Simulation summary

## orthorhombic Sc3Mg2Co (space group #65)
DFT (r2SCAN) results
ΔE_hull: 147 meV/atom
cohesive energy: 3.39 eV per atom
electronic DOS g(EF): 1.02 per eV per atom
Sommerfeld constant without mass enhancement: 14.46 mJ/(mol K²)
calculated density: 3.06 g/cm^3